Computed values

At the DFT-HSE06 level, PtSO4 (P42/m, no. 84) shows a computed electronic band gap of 4.11 eV.